Simulation summary

[TM] Ga1 In1 Li1 Na1 S4 in #1 (remark: doubtful: it includes the strain energy of another functional's geometry): ΔE relative to the I-4 configuration = 69.28 meV/atom